First-principles data

PBE predicts that argutite (germanium oxide) has a unit cell volume (6 atoms) of 58.50 Å³ and a volume per atom of 9.749 Å³.
r2SCAN gives TiN (titanium(III) nitride) a cell volume V (Z = 4) of 75.80 Å³ and a volume per atom of 9.475 Å³.
MACE-MPA-0 (machine-learned potential) predicts that Ti4PtCu in Cmmm has a unit cell volume of 187.8 Å³ and a number of formula units Z of 2.
PBEsol predicts that CaPtGe in P63/mmc has a unit cell volume of 119.6 Å³, a number of atoms in the cell of 6 and a volume per atom of 19.93 Å³.
r2SCAN predicts that PdAg2F in R3m has a cell volume (hexagonal axes, 48 atoms) of 708.0 Å³.
LAK predicts that Ag (metallic silver) has a unit cell volume of 77.45 Å³ and a number of atoms in the cell of 4.
BEEF-vdW predicts that HfMoS2Te2 in P-6m2 has a unit cell volume of 152.5 Å³ and a number of atoms in the cell of 6.
r2SCAN predicts that Y2HfTi3Ir4 in C222 has a unit-cell volume of 396.3 Å³, a number of atoms in the cell of 20 and a volume per atom of 19.82 Å³.
PET-OMAD-S (machine-learned potential) predicts that Cd2ZnS2Se in P3m1 has a unit cell volume of 143.3 Å³ and a number of atoms in the cell of 6.
r²SCAN+rVV10 gives BaY2Te4 in Cmcm a conventional cell volume (28 atoms) of 990.6 Å³.
r²SCAN+rVV10 gives NbMoSe3Te in P3m1 a volume of the conventional unit cell of 136.3 Å³ and a number of atoms in the cell of 6.
PBEsol predicts that WV2N in C2/m has a unit cell volume (Z = 2) of 92.71 Å³ and a volume per atom of 11.59 Å³.
LDA gives Cu2CdTiS2Se2 in Fmm2 a unit cell volume (Z = 4) of 658.2 Å³ and a volume per atom of 20.57 Å³.
r²SCAN+rVV10 gives Ba2RhAgN in P4/mmm a cell volume of 124.1 Å³, a number of formula units Z of 1 and a volume per atom of 24.83 Å³.
r2SCAN gives BaCd(SeO4)2 in P321 a cell volume V of 193.0 Å³ and a number of formula units Z of 1.
PBEsol gives WVO4 in I-4m2 a unit cell volume of 122.8 Å³, a number of atoms in the cell of 12 and a volume per atom of 10.23 Å³.
r2SCAN predicts that Pb3Hg2S4Te in R3m has a unit cell volume (hexagonal axes) of 773.2 Å³ and a number of atoms in the cell of 30.
HSE06 predicts that Ti2ZnAl3 in P2/m has a unit-cell volume (Z = 1) of 93.28 Å³.
Stillinger-Weber (force field) gives ordered ZnSe0.75Te0.25 in P3m1 a unit cell volume (8 atoms) of 194.4 Å³.
r2SCAN gives Ce2FeNiN in P4/mmm a unit cell volume of 86.26 Å³ and a number of formula units Z of 1.
r²SCAN+rVV10 predicts that Be2ZnTe3 in Cc has a conventional cell volume of 580.0 Å³ and a number of atoms in the cell of 24.
PBE predicts that In3Ga3AsSb5 in Cm has a conventional cell volume (24 atoms) of 769.3 Å³.
r2SCAN predicts that TiS2 (titanium disulphide) in P42/nmc has a cell volume of 109.8 Å³ and a number of formula units Z of 2.
PBE+D3(BJ) predicts that In2TeSe in R3m has a cell volume (hexagonal axes) of 381.2 Å³ and a number of formula units Z of 3.